Simulation summary

crystal  symmetry  functional  remark  result
BiPtS  Imma  DFT (r2SCAN)  -  magnetic moment 0.00 μB/formula unit
MnFe2Ni2  R-3m  DFT (r2SCAN)  another spin order may be lower  net moment 11.14 μB/formula unit
intermetallic BaPdGa  P2_13  DFT (r2SCAN)  -  net magnetic moment 0.00 μB/formula unit
UAl3  P63/mmc  DFT (r2SCAN)  -  total magnetic moment 0.00 μB/formula unit
intermetallic Fr4Sr3CaBi4  Pm  r²SCAN+rVV10  -  net magnetic moment 0.00 μB/formula unit
Mo2SiS  P-6m2  DFT-PBE  -  total spin moment 0.00 μB/formula unit
neodymium tungsten oxide Nd2W2O9  P-1  MGGAC  another spin order may be lower  total spin moment 6.00 μB/formula unit
intermetallic PtNi5  P2/m  LDA (VWN)  another spin order may be lower  magnetic moment 3.42 μB/formula unit